AlBa2SbO6 (Fm-3m, cubic); r2SCAN meta-GGA; fixed-lattice el-ph contribution to dE_g/dT at 300 K -0.38 meV/K; electron-phonon zero-point renormalization of the band gap (fixed lattice) -363 meV; vibrational correction to the static bandgap at 300 K without lattice expansion -412 meV
Mg2CdTe3 (Cc); r2SCAN meta-GGA; slope of E_g(T) at 300 K from lattice expansion alone -0.15 meV/K; zero-point lattice expansion (ZPLE) contribution to the band gap ZPR -22 meV; implicit (lattice dilation) shift of E_g at 300 K from its static-lattice value -51 meV